Calculated properties

Within r²SCAN, SrY$_{2}$Se$_{4}$ (Pnma) is found to have a total magnetic moment per formula unit of 0.00 μB.
Sb2O3 (P21/c) was studied in r²SCAN, where its net moment equals 0.00 μB/formula unit.